Calculated properties

Q: What does r²SCAN+rVV10 give for C10H12N2O3S (space group P-1, no. 2)?
A: The electron density of states mass is 7.1 m_e, the effective density of conduction states at 300 K is 4.8e+20 per cm³, the distance to the next conduction band is 0.16 eV, the hole mass is 9.5 m_e, the hole density of states mass is 11 m_e and the effective density of valence states at 300 K is 8.8e+20 per cm³.

Q: What does r²SCAN give for Rh2IrInB (space group P4/mmm, no. 123)?
A: The bulk modulus is 228 GPa.

Task: estimate the HSE result for the (010) surface of CaYCuS3 (space group Cmcm) (ending in Ca over 2 S, from the bulk band edges).
Answer: surface ionization energy 3.99 eV

Q: What does HSE give for C28H24O4S4 (space group P-1, no. 2)?
A: The calculated band gap is 3.90 eV.